1. Ag-Zn compound AgZn$_2$ in #227: DFT (r2SCAN) magnetization M 0.00 Bohr magnetons per atom